Calculated properties

CaCrF4 [I4/mcm], neutral Cr vacancy, 24-atom cell / BLYP (remark: doubtful) / calculated max. energy gap near E<sub>F</sub>: 0.520 eV